Computed values

CaBeGe (space group P-6m2) by linear response in PBEsol -> λ 0.40
NiBiSe (space group P2₁3) by GGA-PBEsol -> Voigt-Reuss-Hill Poisson ratio ν_VRH 0.299, longitudinal sound speed in the polycrystalline material 4.021 km s⁻¹, polycrystalline shear wave velocity 2.152 km s⁻¹, Debye temperature Θ_D from the average sound velocity 266.4 K
europium phosphate (space group I4₁/amd) by PBE0 -> PBE0 band gap 4.00 eV
NaBiSe₂ (space group R-3m) by r2SCAN meta-GGA -> ρ_calc 6.02 g/cc, energy relative to the most stable decomposition products -74 meV per atom, atomisation energy per atom 2.96 eV per atom; vs experiment: NaBiSe2 (NaCl type, disordered cations, Fm-3m): density 6.4 g/cm³ (powder, pycnometer)
PtAlCu₂ (space group I-4m2) by MACE-MPA-0 (machine-learned potential) -> minimum optical phonon frequency ω_min at the Γ point (imaginary modes negative) 95.28 1/cm
Li₂TeI₆ (space group R-3) by r2SCAN+rVV10, averaged at 300 K -> mean hole effective mass m_h* 1.81 m0
LiAl₇ (space group Fm-3m), temperature: 300 by self-consistent phonons (a learned potential corrected by PBEsol, on DFT's structure as the potential relaxed it when warm) -> lowest static phonon frequency in the superlattice at room temperature (SCPH, PBEsol-corrected potential) 73 1/cm, lowest static phonon frequency among modes that double the unit cell at room temperature from SCPH using a potential corrected to PBEsol 107 1/cm, static SCPH frequency of the lowest Γ-point optical mode at room temperature with a PBEsol-corrected potential 135 1/cm, σ^A (300 K, with ZPM, SCPH, PBEsol-corrected MLIP) 0.26, volume per atom at room temperature (SCPH, PBEsol-corrected ML potential) 16.49 Å^3/atom, vibrational Helmholtz free energy F_vib at room temperature from SCPH calculations with a PBEsol-corrected interatomic potential 5.3 meV per atom
CsDyZnSe3 (space group Cmcm) by r2SCAN+rVV10 -> E_form -1.7 eV per atom
wurtzite AlN (space group P63mc), +1% biaxial strain in the (0001) plane by PBEsol on HSE06 bands with spin–orbit coupling -> one-third of the trace of the electron mobility tensor at room temperature 767.8 cm² V⁻¹ s⁻¹, average electron mobility μ_e parallel to the strain plane at room temperature 908.0 cm² V⁻¹ s⁻¹, out-of-plane component of the electron mobility μ_n under in-plane strain (300 K) 487.3 cm² V⁻¹ s⁻¹, Tr(μ_h)/3 at room temperature 77.42 cm² V⁻¹ s⁻¹, μ_p (∥ strained plane, avg., 300 K) 33.43 cm² V⁻¹ s⁻¹, hole mobility μ_⊥ at room temperature (perpendicular to the strain plane) 165.4 cm² V⁻¹ s⁻¹; vs experiment: unstrained AlN (P63mc): electron mobility 426 cm²/(V s), hole mobility 14 cm²/(V s) (298 K)
copper dialuminide (space group Cmcm), constrained to the TiAl₂ lattice by GGA-PBEsol -> electronic density of states near the Fermi level (within about 0.2 eV) 0.410 states/eV per atom
Mg₂Al₂Se₅ (space group P-3m1) by HSE06 hybrid DFT -> computed band gap E_g 2.1 eV
beryllium ferrite (space group Pnma) by r2SCAN meta-GGA -> total magnetic moment per atom 0.0 μB/atom